DFT results

orthorhombic P1 S4 Sc5 (space group Immm) by r2SCAN -> reflectance (λ = 450 nm) 14 %, reflectance (λ = 550 nm) 21 %, reflectance (λ = 633 nm) 54 %, reflectance (λ = 650 nm) 60 %
orthorhombic B6 Co1 Lu2 (space group Pbam) by r2SCAN -> reflectance (λ = 450 nm) 42 %, reflectance (λ = 550 nm) 44 %, reflectance (λ = 633 nm) 45 %, reflectance (λ = 650 nm) 45 %
tetragonal Al5 Ni4 Zn1 (space group P4/mmm) by r2SCAN -> reflectance (λ = 450 nm) 48 %, reflectance (λ = 550 nm) 58 %, reflectance (λ = 633 nm) 66 %, reflectance (λ = 650 nm) 68 %
cubic Co1 Pt1 Ti1 Zn1 (space group F-43m) by r2SCAN -> reflectance (λ = 450 nm) 56 %, reflectance (λ = 550 nm) 55 %, reflectance (λ = 633 nm) 53 %, reflectance (λ = 650 nm) 53 %
monoclinic C1 Nb4 Te5 (space group C2/m) by r2SCAN -> reflectance (λ = 450 nm) 43 %, reflectance (λ = 550 nm) 43 %, reflectance (λ = 633 nm) 43 %, reflectance (λ = 650 nm) 43 %
Ti2GeSi (space group P21/m) by r2SCAN -> reflectance (λ = 450 nm) 43 %, reflectance (λ = 550 nm) 49 %, reflectance (λ = 633 nm) 52 %, reflectance (λ = 650 nm) 52 %
orthorhombic Pt1 Rh1 Sr2 Zn1 (space group Imm2) by r2SCAN -> reflectance (λ = 450 nm) 42 %, reflectance (λ = 550 nm) 46 %, reflectance (λ = 633 nm) 47 %, reflectance (λ = 650 nm) 48 %
orthorhombic Na1 Pd2 Pt1 Si2 (space group Imm2) by r2SCAN -> reflectance (λ = 450 nm) 45 %, reflectance (λ = 550 nm) 49 %, reflectance (λ = 633 nm) 53 %, reflectance (λ = 650 nm) 54 %
EuCdSn (space group P63mc) by r2SCAN -> reflectance (λ = 450 nm) 57 %, reflectance (λ = 550 nm) 62 %, reflectance (λ = 633 nm) 56 %, reflectance (λ = 650 nm) 55 %
orthorhombic Cu1 Ga1 Zn2 (space group Pmmn) by r2SCAN -> reflectance (λ = 450 nm) 79 %, reflectance (λ = 550 nm) 73 %, reflectance (λ = 633 nm) 72 %, reflectance (λ = 650 nm) 72 %
ZrPdAl2 (space group Cmcm) by r2SCAN -> reflectance (λ = 450 nm) 48 %, reflectance (λ = 550 nm) 54 %, reflectance (λ = 633 nm) 56 %, reflectance (λ = 650 nm) 56 %
Y3Mg3PdCu2 (space group P-62m) by r2SCAN -> reflectance (λ = 450 nm) 46 %, reflectance (λ = 550 nm) 69 %, reflectance (λ = 633 nm) 66 %, reflectance (λ = 650 nm) 65 %
tetragonal Co1 Cr1 Mn2 (space group P4/mmm) by r2SCAN -> reflectance (λ = 450 nm) 52 %, reflectance (λ = 550 nm) 50 %, reflectance (λ = 633 nm) 51 %, reflectance (λ = 650 nm) 51 %
rhombohedral Ir3 La8 (space group R-3) by r2SCAN -> reflectance (λ = 450 nm) 41 %, reflectance (λ = 550 nm) 48 %, reflectance (λ = 633 nm) 56 %, reflectance (λ = 650 nm) 57 %
trigonal Al2 Ga7 (space group P-31m) by r2SCAN -> reflectance (λ = 450 nm) 95 %, reflectance (λ = 550 nm) 94 %, reflectance (λ = 633 nm) 94 %, reflectance (λ = 650 nm) 94 %
orthorhombic Al1 Au4 Ti1 (space group Cmmm) by r2SCAN -> reflectance (λ = 450 nm) 48 %, reflectance (λ = 550 nm) 51 %, reflectance (λ = 633 nm) 56 %, reflectance (λ = 650 nm) 56 %